Crystal; Functional; Remark; Cahill–Pohl κ_min at 300 K [W/m·K]; High-temperature minimum thermal conductivity (Cahill model) [W/m·K]; Speed of sound (longitudinal) [km/s]; v_T [km/s]
amorphous Se-S-P (27 at.% S and 11 at.% P, balance Se); r²SCAN+rVV10; "a learned potential made the glass; its conductivities tend to be high"; 0.25; 0.25; 2.13; 1.12
amorphous Hf33La30Al29Si8 oxide; r²SCAN+rVV10; a learned potential made the glass; 0.88; 0.98; 4.94; 2.54
amorphous tantalum bismuth titanium barium oxide (Bi/(Ta+Bi+Ti+Ba) = 0.19, Ti/(Ta+Bi+Ti+Ba) = 0.16, Ba/(Ta+Bi+Ti+Ba) = 0.07); r²SCAN+rVV10; a learned potential made the glass; 0.70; 0.75; 3.81; 2.04
amorphous Ti85Pb8Nb7 oxide; r²SCAN+rVV10; a learned potential made the glass; 1.1; 1.2; 5.62; 2.90